Computed values

FePt [R-3m] was studied in r2SCAN, where its unit cell volume (hexagonal axes, Z = 3) equals 83.82 Å³.
2H-WS2 [P63/mmc] was studied in rVV10, where its unit cell volume equals 111.7 Å³ and its number of atoms in the cell equals 6.
CaIr4Si2 [#136] was studied in PBEsol, where its cell volume V (Z = 2) equals 217.3 Å³.
MgZn5Se2Te4 [#156] was studied in PBEsol, where its volume of the conventional unit cell (12 atoms) equals 321.1 Å³.
TiW2Pt [#40] was studied in LDA, where its cell volume V equals 242.9 Å³ and its number of formula units Z equals 4.
Within r2SCAN, Ca2CuNi2 [Immm] is found to have a volume of the conventional unit cell (10 atoms) of 182.2 Å³ and a volume per atom of 18.22 Å³.
Within PBEsol, Sr4HgPb2 [#166] is found to have a unit cell volume (hexagonal axes) of 764.9 Å³ and a number of atoms in the cell of 21.
Within PBEsol, LaInS2 [#166] is found to have a cell volume V (hexagonal axes, 12 atoms) of 331.8 Å³ and a volume per atom of 27.65 Å³.